{"formula": "B1 Sb1 Te1", "sg": "R-3m, #166", "xc": "rVV10", "volume of the conventional unit cell (hexagonal axes) [Å³]": 399.2, "number of atoms in the cell": 18, "volume per atom [Å³]": 22.18}
{"formula": "In3 Mg2", "sg": "R-3m, #166", "xc": "PET-OMat-S (machine-learned potential)", "volume of the conventional unit cell (hexagonal axes, Z = 3) [Å³]": 368.3}